- BiGeTe3 [P-31m]: r2SCAN+rVV10 density of states effective mass for electrons 0.32 m_e, N$_C$ (300 K) 4.6e+18 per cm³, energy separation to the next conduction band 0.61 eV, hole effective mass m$_h$* 0.47 m_e, density-of-states mass m$_d$* for holes 0.70 m_e, 300 K effective density of valence-band states N$_V$ 1.5e+19 per cm³
- BaInF5 [C2/c]: r2SCAN density of states effective mass for electrons 0.64 m_e, N$_C$ (300 K) 1.3e+19 per cm³, energy separation to the next conduction band 2.13 eV, hole effective mass m$_h$* 2.2 m_e, density-of-states mass m$_d$* for holes 7.6 m_e, 300 K effective density of valence-band states N$_V$ 5.2e+20 per cm³
- monoclinic barium indium phosphide (Ba$_3$In$_2$P$_4$) [C2/c, No. 15]: r2SCAN+rVV10 density of states effective mass for electrons 1.6 m_e, N$_C$ (300 K) 4.9e+19 per cm³, energy separation to the next conduction band 0.00 eV, hole effective mass m$_h$* 0.58 m_e, density-of-states mass m$_d$* for holes 0.70 m_e, 300 K effective density of valence-band states N$_V$ 1.5e+19 per cm³
- Ag2U3S8 [C2/m]: r2SCAN+rVV10 density of states effective mass for electrons 1.6 m_e, N$_C$ (300 K) 4.9e+19 per cm³, energy offset of the next same-spin conduction band 0.33 eV, separation between E$_c$↑ and E$_c$↓ 0.22 eV, hole effective mass m$_h$* 1.7 m_e, density-of-states mass m$_d$* for holes 3.8 m_e